We ran hybrid DFT (HSE06) on Pm on Mg's site in antifluorite Mg2Ge (space group Fm-3m) (remark: 4f levels left out) and found that its ε(0/+) − Ev is 0.51 eV and its Ec − ε(0/+) is 0.00 eV.
When Cs3NpCl6 (space group C2/m) is calculated with r²SCAN+rVV10, the Np local moment is 3.68 Bohr magnetons.
We ran hybrid DFT (HSE06) on O_i at the NiSi2(111)/Si(111) interface, type A (1.95×10¹⁴ per cm²) (remark: an idealized interface; the same calculation in r2SCAN failed its lab check) and found that its interface segregation energy E_seg with respect to bulk Si is 0.06 eV, its dopant energy at the interface relative to that in bulk NiSi2 is -1.44 eV, its partitioning energy (bulk NiSi2 minus bulk Si) is 1.50 eV and its electron barrier change due to interface doping, ΦBn(doped) − ΦBn(clean) is 0.06 eV.
We ran DFT (r2SCAN) on the 121Sb Mössbauer parameters of silver antimonide (Ag5Sb3) (space group No. 65) and found that its mean isomer shift δ with respect to InSb is -3.07 mm/s.
We ran hybrid DFT (HSE06) on a defect pair of Te incorporated on the P sublattice and a P vacancy defect (TeP–VP) in zinc-blende gallium monophosphide (remark: Te_P–v_P can rearrange into a lower defect; v_P can rearrange into a lower defect) and found that its complex binding energy (isolated defects minus complex) for Te_P^{•} + v_P^{•} → (Te_P-v_P)^{••} is 0.14 eV and its complex binding energy (isolated defects minus complex) for Te_P^{•} + v_P′ → (Te_P-v_P)^{×} is 0.83 eV.
We ran DFT (r2SCAN) on Fe2Sb3As (space group No. 6) and found that its As 4s PDOS per atom integrated over occupied states is 1.7, its mean energy of the filled arsenic 4s states measured from the Fermi level is -10.98 eV, its As 4p PDOS per atom integrated over occupied states is 3.6 and its mean energy of the filled arsenic 4p states measured from the Fermi level is -3.22 eV.
We ran r²SCAN+U on a neutral Mn vacancy defect (VMn) in PbMnTeO6 (space group No. 149) (Mn-rich) and found that its formation energy is 9.89 eV.
We ran DFT (r2SCAN) on a randomly mixed alloy of (GdxY1−x)2Ti2O7 (x = 0.25) (space group No. 227) and found that its mean nearest-neighbour Gd–O distance is 2.43 Å and its mean nearest-neighbour Y–O distance is 2.41 Å.
We ran r²SCAN with HSE06 band edges on Zr on Y's site in SrY2S4 (space group Pnma) (site 4c at 0.08 0.25 0.9) (remark: further charges may be stable) and found that its ε(0/+) − Ev is 2.26 eV and its Ec − ε(0/+) is 0.50 eV.
We ran r²SCAN+D3(BJ)-ATM on V3PO7 (space group No. 160) and found that its largest single-site spin moment (m_max) is 1.634 Bohr magnetons.
When D022 vanadium trialuminide (space group No. 139) (+2.25% shear strain between [100] and [001]) is calculated with PET-OMat-S (machine-learned potential), the lowest zone-center optical phonon frequency (negative if imaginary) is 221.7 cm-1.
When BiSbAlS4Cl (space group No. 8) is calculated with HSE06+D3(BJ), the isotropic aggregate VS is 2.386 km/s and the elastic-constant Debye temperature TD is 285.9 K.
We ran DFT (r2SCAN) on potassium gallium hydride (K3GaH6) (space group No. 36) and found that its formation enthalpy is -0.24 eV/atom.
We ran DFT (r2SCAN) on Mn2PdAu2 intermetallic (space group No. 12) and found that its unscreened plasma frequency is 4.00 eV, its root mean square (RMS) electron velocity on the Fermi surface is 5.35 ×10⁵ m/s, its ρλ is 17.7 ×10⁻¹⁶ Ω m², its smallest principal plasma frequency is 3.39 eV, its maximum Drude plasma frequency is 4.48 eV and its figure of merit ρλ along the optimal transport axis is 14.5 ×10⁻¹⁶ Ω m².
When Ge2(BF4)F3 (space group No. 62) is calculated with r²SCAN+rVV10, the nearest-neighbour B–F distance is 1.40 Å and the nearest-neighbour Ge–F distance is 1.93 Å.
When MgSnSiO5 (space group No. 9) is calculated with MACE-MPA-0 (machine-learned potential), the shear modulus (VRH average) is 66.03 GPa, the VRH-averaged elastic modulus E is 166.7 GPa, the Poisson's ratio from the Hill-averaged bulk and shear moduli is 0.263, the polycrystalline longitudinal elastic wave velocity vl is 6.945 km/s, the isotropic aggregate VS is 3.941 km/s and the elastic-constant Debye temperature TD is 565.7 K.
When Ni incorporated on the Cu sublattice (NiCu) in stannite Cu2CdSiTe4 (space group No. 121) is calculated with hybrid DFT (HSE06), the ε(0/+) − Ev is 0.04 eV and the Ec − ε(0/+) is 1.25 eV.
When Be incorporated on the B sublattice (BeB) in Zn4B6O13 (space group No. 217) is calculated with r²SCAN with HSE06 band edges (remark: further charges may be stable), the ε(-/0) − Ev is 1.74 eV and the Ec − ε(-/0) is 3.74 eV.
When the Mo self-interstitial (Mo_i) in MoTeO6 (space group No. 148) (in equilibrium with the phases into which the crystal would decompose) is calculated with r²SCAN with HSE06 band edges (remark: further charges may be stable), the formation energy (charge +5, Fermi level at VBM) is -8.96 eV.
When a (010)-oriented surface of potassium thallium rhenium oxide (KTlRe2O8) (space group No. 2) is calculated with DFT (r2SCAN), the surface energy σ is 0.18 J m-2.
We ran DFT (r2SCAN) on yttrium zirconium tantalum nitride (YZrTaN3) (space group No. 11) and found that its rigidity modulus is 146 GPa, its tensile modulus is 365 GPa, its negative ratio of transverse to axial strain is 0.25, its theoretical density is 9.02 g/cc, its hydrostatic bulk modulus is 241 GPa and its elastic anisotropy index Aᵁ is 0.21.
When CrH2F2 (space group No. 12) is calculated with r²SCAN+U+rVV10 shifted to the HSE06 gap, the long-wavelength refractive index is 1.44, the high-frequency dielectric constant is 2.09, the index of refraction at 589 nm is 1.45, the static electronic birefringence is 0.046, the double refraction for 589 nm light is 0.047 and the V-number is 63.
When N on Se's site in CdZnSe2 (space group P3m1) (site 1b at 1/3 2/3 0.85, in the growth that favours it most) is calculated with r²SCAN+rVV10 with HSE06 band edges (remark: further charges may be stable), the formation energy (charge 0, Fermi level at VBM) is 2.93 eV and the formation energy (charge -1, Fermi level at VBM) is 3.13 eV.
We ran DFT (r2SCAN) on Ta3Ru4Sn intermetallic (space group No. 47) and found that its intensity reflection coefficient at 450 nm is 55 %, its intensity reflection coefficient at 550 nm is 56 %, its intensity reflection coefficient at 633 nm is 51 % and its intensity reflection coefficient at 650 nm is 51 %.